DFT results

1. HfZrTa2O8 (Pmmm): PBE volume of the conventional unit cell (12 atoms) 150.2 Å³
2. WFeSi (Pnma): r²SCAN volume of the conventional unit cell (12 atoms) 154.3 Å³
3. Ta3Se (Pm-3n): r2SCAN+SOC volume of the conventional unit cell (8 atoms) 137.2 Å³
4. ZnBe3Se4 (P-43m): r2SCAN+rVV10 volume of the conventional unit cell (Z = 1) 147.0 Å³
5. TaMo2O6 (P42nm): r2SCAN+U volume of the conventional unit cell (Z = 2) 213.1 Å³
6. defect chalcopyrite HgGa2Se4: r²SCAN volume of the conventional unit cell (14 atoms) 366.3 Å³
7. Sn4S7Se (P3m1): PET-OMat-S+D3(BJ) (machine-learned potential) volume of the conventional unit cell 276.8 Å³, number of atoms in the cell 12
8. Cd3HgSeSTe2 (P3m1): Stillinger-Weber (force field) volume of the conventional unit cell (8 atoms) 239.2 Å³